Calculated properties

According to r2SCAN+rVV10, amorphous Si₀.₃₁₁C₀.₆₈₉:H (39 at.% H, ρ = 1.984 g/cm³) (remark: a learned potential made the glass) has a Cahill-Pohl minimum thermal conductivity at 300 K of 1.6 W/(m K), a Cahill-Pohl minimum thermal conductivity at high temperature of 2.3 W/(m K), a longitudinal speed of sound of 8.09 km/s and a transverse speed of sound of 4.79 km/s.
According to r2SCAN + spin-orbit coupling, ScNbIr₂Sb₂ (space group Pmn2₁, No. 31) (remark: The undoped crystal's own electrons and holes change the coefficient by 10 μV/K or more up to 10¹⁸ per cm³ at 600 K and up to 10¹⁹ at 900 K, and the second set's often at heavier doping and lower temperature too. Those values, of which some even have their sign reversed, hang on the gap, and on giving electrons and holes the same relaxation time. HSE06 gives these bands a gap of 0.94 eV) has a undoped Seebeck coefficient (c, 300 K) of -304 μV/K, a undoped Seebeck coefficient (c, 600 K) of -228 μV/K and a undoped Seebeck coefficient (c, 900 K) of -202 μV/K.
At the r2SCAN + spin-orbit coupling level, ScTaCo₂Sb₂ (space group Pmn2₁, No. 31) (remark: The undoped crystal's own electrons and holes change the coefficient by 10 μV/K or more up to 10¹⁹ per cm³ at 900 K, and the second set's often at heavier doping and lower temperature too. Those values hang on the gap, and on giving electrons and holes the same relaxation time. HSE06 gives these bands a gap of 1.21 eV) shows a undoped Seebeck coefficient (a, 600 K) of 336 μV/K, a undoped Seebeck coefficient (a, 900 K) of 131 μV/K, a undoped Seebeck coefficient (b, 600 K) of -899 μV/K, a undoped Seebeck coefficient (b, 900 K) of -548 μV/K, a undoped Seebeck coefficient (c, 600 K) of -257 μV/K and a undoped Seebeck coefficient (c, 900 K) of -323 μV/K.
At the DFT-r2SCAN level, Ra (space group Im-3m) shows a bulk modulus of 8 GPa.
According to HSE06+BSE, the (001) surface of caesium borohydride (CsBH₄) (space group F4̄3m, No. 216) (7.2-Å-thick slab) has a binding energy of the lowest direct exciton of 2.086 eV and an energy of the lowest bright exciton of 4.526 eV.
According to DFT-r2SCAN, Ta₂Mn₂Ir₂GaAl (space group P4̄m2, No. 115) has a net moment of 0.0 μB per atom.
According to rMS-RPBEl, Li₂SrSnSe₄ (space group I4̄2m, No. 121) has an energy of formation of -1.1 eV per atom.
According to r2SCAN+rVV10, C₅H₉NOS (space group P2₁/c, No. 14) has an energy above hull of 137 meV/atom, a cohesive energy of 4.37 eV/atom and a density of 1.32 g/cm³.
According to DFT-r2SCAN, Sc₂MgIr₄Al (space group P4/mmm, No. 123) has a bulk modulus of 188 GPa.
According to DFT-r2SCAN, BiGeF₅ (space group P1, No. 1) has an electron mass (at 23° from [110]) of 0.95 m_e, an electron mass (at 21° from [1−11]) of 1.2 m_e and an electron mass (at 12° from [1−1−1]) of 5.1 m_e.
According to DFT-HSE06, a Mo_La center in hexagonal lanthana has a transition level above valence band (+1/-1) of 3.84 eV, a transition level below conduction band (+1/-1) of 1.44 eV, a transition level above valence band (-1/-2) of 4.04 eV and a transition level below conduction band (-1/-2) of 1.24 eV.
At the r2SCAN and r2SCAN+rVV10 level, SiSeS (space group Ima2, No. 46) (remark: signs depend on the cell's orientation) shows an ions' part of the Pockels coefficient (r33) of -0.29 pm/V, an ions' part of the Pockels coefficient (r23) of 0.30 pm/V, an ions' part of the Pockels coefficient (r42) of 0.10 pm/V, an ions' part of the Pockels coefficient (r13) of 0.03 pm/V and an ions' part of the Pockels coefficient (r51) of -0.03 pm/V.
According to DFT-r2SCAN, ScNbN₂ (space group I4₁/amd, No. 141) has a bulk modulus of 273 GPa.
According to DFT-r2SCAN, AgZn₆Al₂ (space group C2/m, No. 12) has a field gradient Vzz (Ag) of 5.76 ×10²¹ V/m², a field gradient's asymmetry (Ag) of 0.98, a field gradient Vzz (Al) of 2.57 ×10²¹ V/m², a field gradient's asymmetry (Al) of 0.52, a quadrupole coupling size (Al) of 9.13 MHz and a highest NQR line (Al) of 2.61 MHz.
According to PET-OMat-S (machine-learned potential), MgHgGe₂As₄ (space group I4̄, No. 82) has an elastic constant C44 of 32.38 GPa, a highest zone-centre vibration of the computed cell of 279.6 cm⁻¹, a Poisson's ratio (Hill average) of 0.287, a longitudinal speed of sound in a polycrystal of 3.956 km/s, a transverse speed of sound in a polycrystal of 2.161 km/s and an elastic Debye temperature of 242.1 K.
At the DFT-r2SCAN level, antiperovskite tetramanganese nitride shows an absorption of a small sphere in water (400 to 700 nm) of 14 μm²/μm³ and an absorption of a small sphere in water (700 to 1350 nm) of 5.2 μm²/μm³.